Computed values

compound  space group  system  functional  standard entropy at 298.15 K [J/(mol K)]  measured
Mg3BN3  P4/mmm  at 5 GPa  DFT (PBEsol)  101.99  -
CdGaSbS  R3m  -  PET-OMAD-S (machine-learned potential)  150.76  -
HfZrCB  P4/mmm  -  PET-OMAD-S (machine-learned potential)  79.12  -
delta′-NbN  P63/mmc  -  DFT (PBEsol)  30.76  NbN (phase not stated): standard entropy = 8.25 cal/(mol K) (298 K)
rhombohedral BaTiO3  R3m  at 16 GPa  DFT (PBEsol)  97.10  BaTiO3 (tetragonal, P4mm) at ambient pressure: standard entropy = 108 J/(mol K)
Sr2CaTe3  P-3m1  -  DFT (r2SCAN)  264.42  -
BeHgS2  R3m  -  DFT (PBEsol)  119.52  -
AlB2-type NbB2  P6/mmm  -  PET-OMAD-S (machine-learned potential)  40.65  standard entropy = 37.7 J/(mol K) (298 K)
BaMg2P2  I4/mmm  -  DFT (PBEsol)  152.90  -
CsBe4As3  P4/mmm  -  DFT (r2SCAN)  216.72  -
TiSiC2  R3m  -  DFT (PBEsol)  49.20  -
WRh  P4/mmm  -  DFT (r2SCAN)  67.30  -
Ba3Se2Te  P-3m1  -  PET-OMAD-S (machine-learned potential)  288.06  -